formula & space group & system & theory & frequency below which heat is carried (50%) [cm-1] & frequency below which heat is carried (90%) [cm-1] \\
\hline
Ta5Ge3 & I4/mcm & at 300 K & r²SCAN & 63 & 120 \\
orthorhombic CuGeON & No. 26 & at 600 K & r²SCAN & 68 & 216 \\
tetragonal aluminium monoxycarbide & No. 115 & at 300 K & r²SCAN & 184 & 347 \\
monoclinic Ca2Ge3O8 & No. 12 & at 600 K & r²SCAN & 75 & 265 \\
orthorhombic Cr2SrO4 & No. 59 & at 300 K & r²SCAN+U & 110 & 291 \\
Ba3Sc2F12 & P4/mbm & at 300 K & r²SCAN & 45 & 252 \\
trigonal WAlScO6 & No. 163 & at 300 K & r²SCAN & 69 & 206 \\
Pd5Al3 & Pbam & at 300 K & r²SCAN & 64 & 140 \\
monoclinic Ca2BO3Cl & No. 14 & at 300 K & r²SCAN & 70 & 176 \\
α-zinc borate phosphate & - & at 300 K & r²SCAN & 52 & 174 \\
orthorhombic VMg2N3 & No. 36 & at 600 K & r²SCAN & 115 & 285 \\
trigonal Mn2CaAs2 & No. 164 & at 600 K & r²SCAN & 67 & 134 \\
stannite-type GaZn2CuS4 & - & at 600 K & r²SCAN & 43 & 78 \\
CaFe2O4 & Pnma & at 300 K & r²SCAN+U & 97 & 240 \\
orthorhombic Y2SrS4 & No. 62 & at 300 K & r²SCAN & 51 & 134 \\
KMnP & P4/nmm & at 300 K & r²SCAN & 63 & 125 \\
orthorhombic CoMn2Ge & No. 44 & at 300 K & r²SCAN & 99 & 199 \\
tetragonal ZnBaPF & No. 129 & at 300 K & r²SCAN & 52 & 117 \\
tetragonal In2GeTe & No. 122 & at 300 K & r²SCAN+rVV10 & 31 & 73 \\
CdIn4P4Se & R3m & at 300 K & r²SCAN+rVV10 & 52 & 88 \\
tetragonal SnCrPtO6 & No. 102 & at 300 K & r²SCAN & 78 & 159 \\
Sr6Te3Se2S & C2/m & at 300 K & r²SCAN+rVV10 & 48 & 105 \\
rhombohedral ordered Mg0.5Zn0.5Se & No. 160 & at 300 K & r²SCAN+rVV10 & 51 & 95 \\
cubic Sc2Pd2O7 & No. 227 & at 300 K & r²SCAN & 65 & 159 \\